| formula | space group | functional | remark | result |
|---|---|---|---|---|
| monoclinic zirconium molybdate | C2/c, #15 | PET-MAD-S 1.6 (machine-learned potential) | - | unit cell volume (44 atoms) 572.7 Å³ |
| orthorhombic Sr4AuZn3 | Pmm2, #25 | r2SCAN meta-GGA | - | unit cell volume (Z = 1) 246.8 Å³; volume per atom 30.85 Å³ |
| tetragonal Cd3MnS3Se | P4/mmm, #123 | r2SCAN meta-GGA | not the ground state | unit cell volume 163.9 Å³; number of atoms in the cell 8; volume per atom 20.49 Å³ |
| thortveitite-type manganese pyrovanadate | - | PET-OMat-S (machine-learned potential) | - | unit cell volume 293.1 Å³; number of formula units Z 2 |
| tetragonal Sr2HfZrO6 | I4/m, #87 | SevenNet-l3i5 (machine-learned potential) | - | unit cell volume (20 atoms) 283.1 Å³; volume per atom 14.15 Å³ |
| tetragonal KMg4Bi3 | P4/mmm, #123 | DFT-LDA | - | unit cell volume 240.0 Å³; number of atoms in the cell 8 |
| tetragonal Cu2PbSnTe4 | I-4, #82 | DFT (PBEsol) | - | unit cell volume 509.6 Å³; number of atoms in the cell 16 |
| cubic calcium oxide | Pm-3m, #221 | SevenNet-0 (machine-learned potential) | - | unit cell volume 25.42 Å³; number of formula units Z 1; volume per atom 12.71 Å³ |
| tetragonal Sr2MgPd4In3 | P-4m2, #115 | r2SCAN meta-GGA | - | unit cell volume 232.7 Å³; number of formula units Z 1 |
| monoclinic W3MoSe3Te5 | Pm, #6 | PBE+D3(BJ) | - | unit cell volume 275.3 Å³; number of atoms in the cell 12 |
| monoclinic Cd2Zn2S3Se | Cm, #8 | SevenNet-l3i5 (machine-learned potential) | - | unit cell volume (16 atoms) 384.8 Å³; volume per atom 24.05 Å³ |
| B2 GdCu | - | r2SCAN meta-GGA | - | unit cell volume (2 atoms) 42.50 Å³ |
| triclinic Na2HgBr2I2 | P1, #1 | DFT (PBEsol) | - | unit cell volume (Z = 1) 269.5 Å³ |
| tetragonal BaPbO3 | I4/mcm | r2SCAN meta-GGA | - | unit cell volume (20 atoms) 315.2 Å³ |
| orthorhombic Mg2In | Cmcm, #63 | r2SCAN meta-GGA | - | unit cell volume (Z = 4) 273.2 Å³; volume per atom 22.77 Å³ |
| monoclinic MgGe2I6 | C2/m, #12 | r2SCAN+rVV10 | - | unit cell volume (Z = 2) 637.1 Å³; volume per atom 35.40 Å³ |
| MgIn2SiN4 | I-42m | DFT (PBEsol) | - | unit cell volume (Z = 2) 206.6 Å³ |
| tetragonal YScInN3 | I4mm, #107 | r2SCAN meta-GGA | - | unit cell volume 156.3 Å³; number of formula units Z 2 |
| hexagonal BiNbSe4 | P-6m2, #187 | DFT-LDA | - | unit cell volume (6 atoms) 142.5 Å³; volume per atom 23.76 Å³ |
| rhombohedral K2PtIn | R3m, #160 | r2SCAN meta-GGA | - | unit cell volume (hexagonal axes) 503.0 Å³; number of formula units Z 3 |
| delta-titanium hydride | Fm-3m, #225 | r2SCAN meta-GGA | - | unit cell volume 85.73 Å³; number of atoms in the cell 12 |
| monoclinic AgAl2S3I | Cm, #8 | r2SCAN+SOC | - | unit cell volume 344.6 Å³; number of formula units Z 2; volume per atom 24.62 Å³ |
| monoclinic HfTiMo2Si4 | C2/m, #12 | DFT (PBEsol) | - | unit cell volume (16 atoms) 241.1 Å³ |
| trigonal HgSiPH | P3m1, #156 | rev-vdW-DF2 | - | unit cell volume (Z = 1) 85.35 Å³ |
| tetragonal vanadium monoxide | I4/mmm, #139 | DFT (PBE) | - | unit cell volume (Z = 2) 38.93 Å³ |
| monoclinic W2SnS5Te | Cm, #8 | rVV10 | - | unit cell volume (18 atoms) 405.4 Å³ |
| trigonal V2Nb3MoC4 | P3m1, #156 | PET-OMat-S (machine-learned potential) | - | unit cell volume (Z = 1) 124.5 Å³ |
| spinel cadmium gallate | Fd-3m, #227 | DFT (PBEsol) | - | unit cell volume (56 atoms) 644.3 Å³; volume per atom 11.50 Å³ |
| tetragonal TaPt2Ni | I-4m2, #119 | r2SCAN meta-GGA | - | unit cell volume 116.2 Å³; number of formula units Z 2; volume per atom 14.52 Å³ |
| tetragonal vanadium disilicide | I4/mmm, #139 | r2SCAN meta-GGA | - | unit cell volume (6 atoms) 75.43 Å³ |
| blue gold (AuIn2) | - | RPBE | - | unit cell volume (Z = 4) 317.7 Å³ |
| rhombohedral BeHg4S4Te | R3m, #160 | DFT (PBEsol) | - | unit cell volume (hexagonal axes, Z = 3) 739.6 Å³ |